Al₁₀O₁₆Zn in No. 160, vacant Zn site (VZn) by r²SCAN with HSE06 band edges -> (-1/-2) CTL above the VBM 2.67 eV, (-1/-2) CTL below the CBM 3.73 eV
F₅SrTi in No. 15 by PBEsol -> polycrystalline shear modulus in the Voigt-Reuss-Hill approximation 24.21 GPa, Young's modulus E in the Hill approximation 64.66 GPa, Γ-point frequency of the computational cell's topmost phonon branch 569.7 1/cm, largest single-site spin moment (m_max) 0.734 μB, Poisson's ratio (Hill) 0.336, aggregate compressional wave velocity V_P 5.402 km s⁻¹
KSe in No. 194, on the lattice of KTe by optPBE-vdW -> lowest q = 0 optical phonon frequency ν_opt (minus sign if imaginary) 24.25 1/cm
S₃Sc₂ in No. 70, substitutional Zr on the Sc site (ZrSc), site 16g at 0.12 0.12 0.04, in the growth that favours it most by r²SCAN with HSE06 band edges (remark: further charges may be stable) -> formation energy in the +1 charge state with the Fermi level at the valence band maximum -1.64 eV, formation energy in the 0 charge state with the Fermi level at the valence band maximum 0.33 eV
Al₂FeIr₂NiTi₂ in No. 115 by r2SCAN -> zz component of the Ti electric-field-gradient tensor in its principal axis system 0.65 ×10²¹ V/m², Ti-site field-gradient asymmetry parameter 0.89, Ti quadrupolar coupling constant C_Q (absolute value) 3.89 MHz, highest Ti NQR frequency 0.763 MHz, zz component of the Fe electric-field-gradient tensor in its principal axis system 0.93 ×10²¹ V/m², Fe-site field-gradient asymmetry parameter 0.00
C₁₀H₈N₂O₇P₂Sn₃ in No. 2 by r²SCAN+rVV10 -> 45 component of the elastic stiffness tensor in Voigt notation -0.5 GPa, 46 component of the elastic stiffness tensor in Voigt notation -1.1 GPa, 56 component of the elastic stiffness tensor in Voigt notation -1.1 GPa
FeCu3 in P4/mmm by r2SCAN -> Im ε_inter at ħω = 3 eV 10, Im ε_inter at ħω = 5 eV 5.7
TeZn, +3% shear strain between [001] and [110] by SCAN+rVV10 -> strain energy E_s 2.397 meV atom⁻¹, τ_shear 0.920 GPa
HgAl2Te4 in I-4 by GW (G0W0 from r²SCAN) -> computed E_g^dir 2.30 eV, quasiparticle residue at the top of the valence band 0.77, Z_CBM 0.79, bandgap calculated with spin–orbit coupling (SOC) 2.04 eV, computed spin-orbit-corrected direct band-gap energy 2.04 eV
Fe₃Nb₂Ru in No. 194 by r²SCAN+SOC -> m_orb(Fe) for M ∥ a 0.058 μB
ErSi in No. 63 by optB86b-vdW (remark: 4f moments left out) -> magnetic moment 0.00 μB/atom
InₓGa₁₋ₓAs (x = 0.6875)–In₀.₃₇₅Al₀.₆₂₅As₀.₉₃₇₅Sb₀.₀₆₂₅ heterointerface, pseudomorphic on In₀.₅Al₀.₅As(001) by HSE06+SOC -> band offset CBM(In₀.₃₇₅Al₀.₆₂₅As₀.₉₃₇₅Sb₀.₀₆₂₅) − CBM(In₀.₆₈₇₅Ga₀.₃₁₂₅As) 0.753 eV, band offset VBM(In₀.₆₈₇₅Ga₀.₃₁₂₅As) − VBM(In₀.₃₇₅Al₀.₆₂₅As₀.₉₃₇₅Sb₀.₀₆₂₅) 0.268 eV, computed E_g(In₀.₆₈₇₅Ga₀.₃₁₂₅As) 0.479 eV, computed E_g(In₀.₃₇₅Al₀.₆₂₅As₀.₉₃₇₅Sb₀.₀₆₂₅) 1.50 eV
BaClPSr in No. 160 by TASK (remark: doubtful) -> m_h* (harmonic average over directions) 1.418 m_e
F₅HfRb in No. 64, interstitial H atom (Hᵢ), in the growth that favours it most by r²SCAN with HSE06 band edges -> formation energy with the Fermi level at midgap 1.11 eV
chalcopyrite AlCuS₂, vacant S site (VS), in the growth that favours it most by r²SCAN with HSE06 band edges -> formation energy in the +2 charge state with the Fermi level at the valence band maximum 1.09 eV, formation energy in the 0 charge state with the Fermi level at the valence band maximum 2.21 eV, formation energy in the -1 charge state with the Fermi level at the valence band maximum 4.44 eV, formation energy in the -2 charge state with the Fermi level at the valence band maximum 7.67 eV, formation energy in the -3 charge state with the Fermi level at the valence band maximum 11.52 eV
LaAl3O6 in C2/c, holes by HSE06+SOC -> S at carrier concentration 1e+18 cm⁻³ and T = 900 K 780 μV K⁻¹, S at carrier concentration 1e+19 cm⁻³ and T = 900 K 582 μV K⁻¹, S at carrier concentration 1e+20 cm⁻³ and T = 900 K 384 μV K⁻¹, S at carrier concentration 1e+21 cm⁻³ and T = 900 K 191 μV K⁻¹